Simulation summary

crystal, symmetry, theory, total magnetic moment [μB/formula unit]
In3GeO6, Ia-3, r²SCAN, 0.00
Eu2MgZn, P4/mmm, r²SCAN+rVV10, 0.00
V3SiC, Cmcm, r²SCAN, 0.00
K2ZrO3, Pnma, r²SCAN, 0.00
KMnInS3, R3m, r²SCAN, 0.00
HgTeS3, R3c, r²SCAN, 0.00
ThRuBi, F-43m, GGA-PBE, 0.00
KNa5(C2O4)3, P-1, r²SCAN+rVV10, 0.00
Mn2P, P-62m, AM05, 3.44
Na3Mn2P3, Pmma, r²SCAN, 0.00
BaVSeS2, Amm2, r²SCAN, 1.02
Ba2Sc10Mg6Zr14SiC19, P-3m1, r²SCAN, 0.00